Computed values

Zn2Ni6Zr3 (space group Im-3m, cubic) by r²SCAN => electric field gradient Vzz at Zr 0.76 ×10²¹ V/m², EFG asymmetry (Zr) 0.00, Zr NQCC (absolute value) 3.24 MHz, highest zero-field quadrupole resonance frequency of the Zr nuclei 0.973 MHz, electric field gradient Vzz at Ni -1.64 ×10²¹ V/m², EFG asymmetry (Ni) 0.63
melt-quenched amorphous Ge0.42Se0.3S0.28 by r2SCAN+rVV10 (remark: a learned potential made the glass) => electronic dielectric constant εel 7.59, total static dielectric constant 14.1